r²SCAN predicts that tetragonal intermetallic ReAg8 (#139) has a unit cell volume of 309.4 Å³ and a number of formula units Z of 2.

GGA-PBEsol predicts that FeNbO3 (R-3) has a unit cell volume (hexagonal axes, 30 atoms) of 323.2 Å³ and a volume per atom of 10.77 Å³.

r2SCAN+rVV10 gives triclinic mercury iodide (HgI7) (#2) a unit cell volume (16 atoms) of 649.9 Å³.

r²SCAN gives GeO2 (I41/amd) a unit cell volume of 124.1 Å³ and a number of atoms in the cell of 12.

SevenNet-0 (machine-learned potential) gives Ag2HgSiTe4 (I-42m) a unit cell volume of 520.1 Å³ and a number of formula units Z of 2.

PBE+D3(BJ) gives hexagonal ReSSe (#186) a unit cell volume (Z = 2) of 106.6 Å³.

r²SCAN predicts that hexagonal terbium gold thallium arsenide (TbAu2TlAs2) (#194) has a unit cell volume of 290.8 Å³ and a number of atoms in the cell of 12.

optPBE-vdW predicts that Au2ZnIn3 (Pn-3m) has a unit cell volume of 288.5 Å³ and a number of formula units Z of 2.

HSE gives monoclinic PbCu16Cd7Si8S32 (#8) a unit cell volume (128 atoms) of 2519 Å³ and a volume per atom of 19.68 Å³.

r²SCAN predicts that monoclinic potassium lithium vanadium oxide (K2LiVO4) (#12) has a unit cell volume (Z = 4) of 480.3 Å³.

r²SCAN gives CrAu2 (Pnma) a unit cell volume of 201.2 Å³, a number of atoms in the cell of 12 and a volume per atom of 16.77 Å³.

PET-OMat-S (machine-learned potential) gives orthorhombic thallium copper zirconium sulfide (TlCuZrS3) (#63) a unit cell volume of 530.1 Å³ and a number of atoms in the cell of 24.

r²SCAN predicts that tetragonal lutetium tin telluride (Lu2SnTe) (#122) has a unit cell volume of 631.6 Å³ and a number of atoms in the cell of 16.

r2SCAN+rVV10 gives rhombohedral potassium beryllium phosphide (K4BeP2) (#166) a unit cell volume (hexagonal axes, Z = 3) of 663.4 Å³.

GGA-PBEsol predicts that SrGdO4 (Cm) has a unit cell volume of 176.5 Å³ and a number of atoms in the cell of 12.

BLYP gives rhombohedral sodium barium cesium chloride (NaBa2CsCl6) (#146) a unit cell volume (hexagonal axes) of 1176 Å³ and a number of formula units Z of 3.

r²SCAN predicts that Sr2UN3Br (P4/nmm) has a unit cell volume (14 atoms) of 278.0 Å³ and a volume per atom of 19.86 Å³.

r2SCAN+rVV10 predicts that rhombohedral In3TeSe3 (#148) has a unit cell volume (hexagonal axes) of 1242 Å³ and a number of atoms in the cell of 42.

PET-OMAD-S (machine-learned potential) gives hexagonal Hf2S (dihafnium sulfide) (#194) a unit cell volume (6 atoms) of 113.3 Å³.

GGA-PBEsol predicts that orthorhombic iron diselenide has a unit cell volume (6 atoms) of 95.49 Å³.

r2SCAN+rVV10 gives monoclinic NaCuO2 (sodium cuprate(III)) (#12) a unit cell volume of 88.96 Å³, a number of atoms in the cell of 8 and a volume per atom of 11.12 Å³.

PET-OMat-S (machine-learned potential) predicts that monoclinic intermetallic Ta2W4Mo (#8) has a unit cell volume (14 atoms) of 232.4 Å³ and a volume per atom of 16.60 Å³.

HSE06+D3 predicts that monoclinic Cu2MgGeTe3S (#8) has a unit cell volume (Z = 2) of 396.0 Å³.

r²SCAN predicts that trigonal calcium copper nickel telluride (CaCuNiTe3) (#143) has a unit cell volume of 1980 Å³, a number of atoms in the cell of 78 and a volume per atom of 25.39 Å³.